First-principles data

LaRuAl in Pnma, (101) surface
functional: RPBE
RPBE-calculated nitrogen adsorption energy ΔE_N*: -0.73 eV